Computed values

ZrOTe [P4/nmm, tetragonal]; r2SCAN+rVV10; volume of the unit cell (6 atoms) 119.5 Å³; volume per atom 19.91 Å³